First-principles data

Compound  Space group  Method  Result
TaNbMo2  No. 123  rSCAN  unit cell volume 66.51 Å³; number of formula units Z 1
Sc5Y2N7  No. 166  DFT (PBE)  unit cell volume (hexagonal axes, Z = 3) 522.1 Å³
BaSrCaSeO6  No. 216  DFT (r2SCAN)  unit cell volume 533.6 Å³; number of formula units Z 4
Mg5S4Se  No. 139  r2SCAN+rVV10  volume of the conventional unit cell 360.9 Å³; number of formula units Z 2
Hf2Co6C  Fm-3m  DFT (r2SCAN)  unit cell volume 411.2 Å³; number of formula units Z 4
Sr2FeTiO6  No. 123  r2SCAN+U  volume of the conventional unit cell 234.0 Å³; number of atoms in the cell 20
NaSrCaInBr6  No. 146  DFT (PBEsol)  cell volume V (hexagonal axes) 1017 Å³; number of formula units Z 3; volume per atom 33.89 Å³
ordered In0.5Ga0.5Te  No. 186  r2SCAN+rVV10  conventional cell volume 264.5 Å³; number of atoms in the cell 8; volume per atom 33.06 Å³
Mg2Ga  Pnma  DFT (r2SCAN)  volume of the conventional unit cell 236.3 Å³; number of formula units Z 4
cubic SrTiO3  Pm-3m  hybrid DFT (HSE06)  volume of the unit cell (5 atoms) 59.10 Å³; volume per atom 11.82 Å³
CrCu5  No. 12  DFT (r2SCAN)  unit cell volume (12 atoms) 145.5 Å³
ZrPtS4  No. 2  HSE06+D3  volume of the conventional unit cell 515.2 Å³; number of formula units Z 4
Cs2MgCl4  I4/mmm  r2SCAN+rVV10  unit-cell volume 428.8 Å³; number of atoms in the cell 14
AlB2PAs2  No. 44  DFT (r2SCAN)  unit-cell volume 189.3 Å³; number of formula units Z 2; volume per atom 15.78 Å³
AlIn3  No. 139  DFT (PBE)  conventional cell volume 201.4 Å³; number of formula units Z 2; volume per atom 25.17 Å³
Ca2SSe  No. 187  DFT (PBEsol)  volume of the unit cell 117.1 Å³; number of formula units Z 1
2H-WSe2  -  DFT (r2SCAN)  volume of the conventional unit cell 130.6 Å³; number of atoms in the cell 6
Ga2NP  No. 31  sX-LDA  conventional cell volume (Z = 2) 120.4 Å³
Ba3BAsO3  P63/mmc  DFT (PBE)  cell volume (16 atoms) 374.5 Å³; volume per atom 23.40 Å³
Si7C9  Pmm2  rVV10  unit cell volume 223.0 Å³; number of atoms in the cell 16
NiIn2  No. 140  TM  unit-cell volume (12 atoms) 215.2 Å³
Ag2In2TeSe3  C2  MACE-MPA-0 (machine-learned potential)  unit cell volume 489.1 Å³; number of formula units Z 2
W3Mo4  No. 12  DFT (PBE)  unit cell volume 222.8 Å³; number of atoms in the cell 14
CaIn2SiGe  No. 12  DFT (PBEsol)  cell volume 480.3 Å³; number of formula units Z 4